Computed values

We ran DFT (r2SCAN) on the (101) surface plane of Nb$_4$BeC$_2$ (niobium beryllium carbide) (C2/m) (remark: on (101), next to Nb) and found that its r2SCAN NH$_3$* dissociation barrier is 0.54 eV, its energy of the NH$_3$ dissociation transition state with the r2SCAN functional is -0.515 eV and its energy of dissociatively adsorbed NH$_3$ with adjacent fragments, using the r²SCAN functional is -3.39 eV.